DFT results

Calculations on monoclinic Ag2HgSiS3Te [Cm] with HSE yield a cell volume (Z = 2) of 393.5 Å³ and a volume per atom of 24.59 Å³. With r2SCAN+U, we obtain for NiGe2Te2O12 [P-1] a unit cell volume of 198.7 Å³, a number of formula units Z of 1 and a volume per atom of 11.69 Å³.